First-principles data

Q: What does r2SCAN give for Ba3Pt7Au2 (R-3m)?
A: The atomic volume is 20.8 Å3/atom.

Q: What does r²SCAN+D3(BJ)-ATM give for La2RhPdB2N2 (P-4m2)?
A: The atomic volume is 14.1 Å3/atom.

Q: What does r²SCAN+rVV10 give for VO(S2O7)(SO4) (P-1)?
A: The atomic volume is 12.6 Å3/atom.

Task: estimate the PBEsol result for Sc3GaAl3Ge2 (P-62m).
Answer: atomic volume 17.5 Å3/atom

Q: What does rev-vdW-DF2 give for ZnHf2N2S2 (R-3m)?
A: The atomic volume is 14.8 Å3/atom.

Task: estimate the SevenNet-l3i5 (machine-learned potential) result for AuTaS3 (Cmcm).
Answer: atomic volume 19.3 Å3/atom

Q: What does r2SCAN give for Rb2GeClBr5 (I4mm)?
A: The atomic volume is 31.9 Å3/atom.

Q: What does r2SCAN give for AgCdAlTe3 (I-42d)?
A: The atomic volume is 32.2 Å3/atom.

Task: estimate the r2SCAN result for SrAl12O19 (P6_3mc).
Answer: atomic volume 9.2 Å3/atom

Task: estimate the r²SCAN+U result for Rb2KFeOF5 (I4mm).
Answer: atomic volume 17.0 Å3/atom

Q: What does TM give for Zn3BeN2O (P4/mmm) (remark: doubtful: the cell isn't fully relaxed)?
A: The atomic volume is 10.2 Å3/atom.

Task: estimate the r²SCAN+rVV10 result for Cs2Ac2NpSe6 (C2/m).
Answer: atomic volume 39.3 Å3/atom

Q: What does r2SCAN give for FeNi2 (Immm)?
A: The atomic volume is 10.9 Å3/atom.

Q: What does r2SCAN give for FeCo6Ga5 (Cmmm)?
A: The atomic volume is 11.6 Å3/atom.

Task: estimate the r2SCAN result for Ga2Al2N3As (P3m1) (P = 5 GPa).
Answer: atomic volume 12.8 Å3/atom

Q: What does r2SCAN give for BiMg2RhO6 (R3)?
A: The atomic volume is 11.3 Å3/atom.

Q: What does HSE06 give for FeIrZn4 (C2/m)?
A: The atomic volume is 13.8 Å3/atom.

Q: What does r2SCAN give for Sr3Mg11 (Immm)?
A: The atomic volume is 29.3 Å3/atom.

Task: estimate the r2SCAN result for LiMgH3 (R3c).
Answer: atomic volume 9.4 Å3/atom

Task: estimate the PBEsol result for LaNb2Ru3 (P4/mmm) ((100) in-plane biaxial strain of +1.6%).
Answer: atomic volume 17.9 Å3/atom

Q: What does r2SCAN give for MgFeNi2C (P4/mmm)?
A: The atomic volume is 11.1 Å3/atom.

Q: What does PBEsol give for Cs2AgCuBr6 (I4/mmm)?
A: The atomic volume is 30.3 Å3/atom.

Task: estimate the r2SCAN result for PdAu4 (C2/m).
Answer: atomic volume 17.1 Å3/atom

Task: estimate the MACE-MPA-0 (machine-learned potential) result for HfZrN2O (I4mm).
Answer: atomic volume 17.8 Å3/atom

Q: What does PBEsol give for BaMgBiF (P4/nmm) ((001) in-plane biaxial strain of +1%)?
A: The atomic volume is 26.3 Å3/atom.

Q: What does r2SCAN give for In2Al2SbAs3 (P-4m2) (-0.75% uniaxial strain along [001])?
A: The atomic volume is 26.9 Å3/atom.

Task: estimate the r2SCAN result for W2FePt (P4/mmm).
Answer: atomic volume 14.6 Å3/atom

Q: What does r2SCAN give for Nb2IrPd (P4/mmm)?
A: The atomic volume is 15.9 Å3/atom.

Q: What does r²SCAN+rVV10 give for Cu2MgSnTe4 (I-42m)?
A: The atomic volume is 29.6 Å3/atom.

Task: estimate the r²SCAN+D4 result for MgCd2Te3 (Cmc2_1).
Answer: atomic volume 34.3 Å3/atom

Q: What does r2SCAN give for ordered Ba0.5Ca0.5CdF4 (Pmmm)?
A: The atomic volume is 14.7 Å3/atom.

Q: What does PET-MAD-S 1.6 (machine-learned potential) give for Ga5AlN3As3 (P3m1) ((0001) in-plane biaxial strain of -2.4%)?
A: The atomic volume is 15.9 Å3/atom.